Computed values

1. orthorhombic TaV2Si6 (#21): DFT-r2SCAN shortest Si–Si bond length 2.45 angstrom, minimum vanadium–silicon bond distance d_min 2.49 angstrom, minimum tantalum–silicon bond distance d_min 2.59 angstrom
2. rhombohedral ordered Ta0.25Nb0.75Se2 (#166): r2SCAN+rVV10 N(E_F) with SOC 0.61 per eV per atom
3. defect stannite HgIn2Te4: r2SCAN+rVV10 isotropic shear modulus 15.0 GPa, effective isotropic Young modulus Y 38.6 GPa, effective isotropic Poisson ratio 0.288, elastic stiffness coefficient c11 43.4 GPa, elastic stiffness coefficient c12 28.7 GPa, elastic stiffness coefficient c13 22.3 GPa [measured: C11 43.1 GPa (defect stannite, single crystal, 77 K or room temperature, ultrasonic pulse superposition), C12 25.4 GPa (defect stannite, single crystal, ultrasonic pulse superposition), C13 21.8 GPa (defect stannite, single crystal, ultrasonic pulse superposition)]
4. tetragonal CuMg2GaSe4 (#121), Se-site vacancy (V_Se): DD-RSH-CAM ε(2+/0) − E_v 1.42 eV, E_c − ε(2+/0) 1.63 eV